First-principles data

MACE-MPA-0 (machine-learned potential) predicts that Cu2 Ge1 O2 [#15] has a unit-cell volume of 266.8 Å³, a number of atoms in the cell of 20 and a volume per atom of 13.34 Å³.